crystal & symmetry & method & ε′(633 nm) & imaginary dielectric function ε$_2$(633 nm) \\
\hline
NaBa2Ag2 & P4/mbm & DFT-r2SCAN & -5.1 & 6.8 \\
Mg$_3$Au$_{12}$Ga & P4/mmm, No. 123 & DFT-r2SCAN & -10 & 9.3 \\